Q: What does r2SCAN+rVV10 give for Cd2RbCl5 (Cmcm, #63)?
A: The average electron effective mass is 0.47 m_e.

Task: estimate the r²SCAN result for EuGeN2 (I-42d, #122).
Answer: average electron effective mass 0.32 m_e

Task: estimate the r²SCAN result for Sr2ScTaO6 (P4/mmm).
Answer: average electron effective mass 0.62 m_e

Q: What does TM give for Zn2Cu4Si2SeS7 (Pm, #6)?
A: The average electron effective mass is 0.22 m_e.

Q: What does MVS give for C18H10F2N2 (P21/c, #14) (remark: doubtful)?
A: The average electron effective mass is 2.94 m_e.

Q: What does r²SCAN give for Na4GaI5 (C2/m) (remark: doubtful)?
A: The average electron effective mass is 0.57 m_e.

Task: estimate the r²SCAN result for AlCu2BSe4 (I-4, #82).
Answer: average electron effective mass 0.19 m_e

Q: What does TM give for Ti2Al2O7 (C2/c, #15) (at 3 gigapascals)?
A: The average electron effective mass is 2.29 m_e.

Task: estimate the r2SCAN+rVV10 result for ErCo(CN)6·4H2O (Cmcm, #63).
Answer: average electron effective mass 23.00 m_e

Q: What does r2SCAN+rVV10 give for CsOsHCl6 (P-1)?
A: The average electron effective mass is 11.00 m_e.

Task: estimate the r²SCAN result for KYTe2O6 (Pnma, #62).
Answer: average electron effective mass 1.70 m_e

Q: What does PBEsol give for In2MgSe2Te2 (C2, #5) ((001) biaxial strain, ε = -2.4%)?
A: The average electron effective mass is 0.13 m_e.

Q: What does r²SCAN give for RbHTeOF4 (C2/c, #15)?
A: The average electron effective mass is 1.30 m_e.

Q: What does OFR2 give for FeCs2Se2O6 (R-3m, #166) (remark: doubtful)?
A: The average electron effective mass is 4.76 m_e.

Task: estimate the r2SCAN+rVV10 result for U2CeTl3Se6 (C2/m, #12).
Answer: average electron effective mass 22.00 m_e

Q: What does r2SCAN+U+rVV10 give for K3VCl6 (P21/c)?
A: The average electron effective mass is 33.00 m_e.

Q: What does LDA give for SrAg2SiS3Se (P1)?
A: The average electron effective mass is 0.23 m_e.

Task: estimate the r2SCAN+U result for VP2O6 (C2/c, #15).
Answer: average electron effective mass 0.54 m_e

Task: estimate the PBEsol result for Al6PAs4Sb (P3m1) (remark: doubtful).
Answer: average electron effective mass 0.39 m_e

Task: estimate the r²SCAN result for Rb3AgBe2F8 (P-3m1).
Answer: average electron effective mass 0.75 m_e

Task: estimate the r2SCAN+rVV10 result for GaYCa2Te5 (Cmc21, #36).
Answer: average electron effective mass 0.28 m_e

Task: estimate the mBEEF result for ordered W0.5Mo0.5O3 (R3m, #160).
Answer: average electron effective mass 0.96 m_e

Q: What does r²SCAN give for La7GdO12 (I212121)?
A: The average electron effective mass is 0.73 m_e.

Task: estimate the r²SCAN result for Pu2CeNa3S6 (C2/m, #12).
Answer: average electron effective mass 14.00 m_e

Task: estimate the r²SCAN result for ZnCdMgO3 (P3m1, #156).
Answer: average electron effective mass 0.23 m_e

Task: estimate the r2SCAN+rVV10 result for BaSrZrS4 (I4mm).
Answer: average electron effective mass 0.29 m_e

Task: estimate the r²SCAN result for TcLi4O4 (P-1, #2).
Answer: average electron effective mass 22.00 m_e

Task: estimate the LDA result for C12H10N2Te2 (P1, #1) (remark: doubtful).
Answer: average electron effective mass 2.95 m_e

Task: estimate the r2SCAN+D3(BJ) result for CdSbO2F (P21/m, #11) ([010] axis strained uniaxially by -2%).
Answer: average electron effective mass 1.00 m_e

Q: What does r2SCAN+rVV10 give for ordered CsI0.25Cl0.75 (Cmmm, #65)?
A: The average electron effective mass is 0.41 m_e.

Q: What does r²SCAN give for PdKRbH2 (I4mm, #107)?
A: The average electron effective mass is 0.38 m_e.

Task: estimate the r²SCAN result for CuBi2AgO2S2 (P-4m2, #115).
Answer: average electron effective mass 0.31 m_e